Compound & Symmetry & Method & Result \\
\hline
tetragonal Cs2TeBr4I2 & No. 139 & HSE06 hybrid DFT & unit cell volume (Z = 2) 763.6 Å³ \\
rock salt rubidium fluoride & - & PBE+D3(BJ) & unit cell volume (8 atoms) 184.1 Å³; volume per atom 23.01 Å³ \\
Ir & R-3m & r2SCAN meta-GGA & unit cell volume (hexagonal axes, 9 atoms) 128.2 Å³; volume per atom 14.24 Å³ \\
trigonal Ni3Pd2Co3 & No. 156 & DFT (PBEsol) & unit cell volume 93.28 Å³; number of formula units Z 1 \\
hexagonal CuAg & No. 194 & MS2 & unit cell volume 64.44 Å³; number of formula units Z 2 \\
orthorhombic SnIn2Pt2RuY3 & No. 38 & r2SCAN meta-GGA & unit cell volume 385.6 Å³; number of formula units Z 2 \\
trigonal Ti3Se4Te2 & No. 156 & rVV10 & unit cell volume (9 atoms) 219.5 Å³; volume per atom 24.38 Å³ \\
monoclinic Hg3CdZnSTe4 & No. 8 & DFT (PBEsol) & unit cell volume 620.7 Å³; number of formula units Z 2 \\
rhombohedral NiCoTi2Si2 & No. 160 & HSE06 hybrid DFT & unit cell volume (hexagonal axes, Z = 3) 258.3 Å³; volume per atom 14.35 Å³ \\
monoclinic ordered Ge0.125Si0.875 & No. 6 & PET-OMat-S (machine-learned potential) & unit cell volume (8 atoms) 166.1 Å³; volume per atom 20.77 Å³ \\
rhombohedral CsBiSe2 & No. 166 & PET-OMat-S (machine-learned potential) & unit cell volume (hexagonal axes) 420.1 Å³; number of atoms in the cell 12 \\
orthorhombic NaGeO5As & No. 62 & r2SCAN meta-GGA & unit cell volume 367.7 Å³; number of atoms in the cell 32 \\
CuTiPS5 & P-1 & r2SCAN meta-GGA & unit cell volume (Z = 4) 705.9 Å³ \\
Cs3AgO & P63/mmc & HSE06 hybrid DFT & unit cell volume 443.7 Å³; number of atoms in the cell 10; volume per atom 44.37 Å³ \\
monoclinic Ga2InN3 & No. 8 & DFT (PBE) & unit cell volume (24 atoms) 315.5 Å³ \\
cubic InCs & No. 227 & DFT (PBE) & unit cell volume 665.7 Å³; number of atoms in the cell 16; volume per atom 41.60 Å³ \\
Nb2Co & I4/mcm & r2SCAN+rVV10 & unit cell volume (12 atoms) 183.2 Å³ \\
spinel Ni2CoO4 & Fd-3m & r2SCAN meta-GGA & unit cell volume (Z = 8) 537.0 Å³ \\
tetragonal Pb4F4I3Br & No. 107 & vdW-DF3-opt1 & unit cell volume 600.2 Å³; number of formula units Z 2 \\
GaMn2C MAX phase & No. 194 & r2SCAN meta-GGA & unit cell volume (Z = 2) 90.32 Å³ \\
monoclinic CdPb4Te3Se2 & No. 12 & DFT-LDA & unit cell volume 580.9 Å³; number of formula units Z 2 \\
orthorhombic Al3Sc2InN6 & No. 38 & DFT (PBEsol) & unit cell volume 243.4 Å³; number of atoms in the cell 24; volume per atom 10.14 Å³ \\
SrCaSe4 & P4/nbm & r2SCAN meta-GGA & unit cell volume (12 atoms) 314.7 Å³; volume per atom 26.22 Å³ \\
KTa3S6 & P-62m & r2SCAN meta-GGA & unit cell volume 239.4 Å³; number of atoms in the cell 10; volume per atom 23.94 Å³ \\
Sr2IrPtGa4 & Pm & DFT (PBEsol) & unit cell volume 168.6 Å³; number of atoms in the cell 8 \\
monoclinic ordered Zr0.5Ti0.5Se2 & No. 10 & HSE06+D3(BJ) & unit cell volume (6 atoms) 132.1 Å³; volume per atom 22.02 Å³ \\
tetragonal AgPS2 & No. 99 & PBEsol+D3(BJ) & unit cell volume (Z = 1) 69.61 Å³ \\
2H-CuYO2 & - & r2SCAN+rVV10 & unit cell volume (8 atoms) 121.4 Å³ \\
anti-CdCl2-type dicesium oxide & - & r2SCAN meta-GGA & unit cell volume (hexagonal axes) 309.1 Å³; number of atoms in the cell 9 \\
Hf4RhGa & P4/mmm & SG4 & unit cell volume (Z = 1) 112.4 Å³; volume per atom 18.73 Å³ \\
orthorhombic PbClBr & No. 62 & PET-OMAD-S (machine-learned potential) & unit cell volume (Z = 4) 319.5 Å³ \\
IrZn2 & P-62m & HSE06 hybrid DFT & unit cell volume 129.9 Å³; number of formula units Z 3; volume per atom 14.44 Å³ \\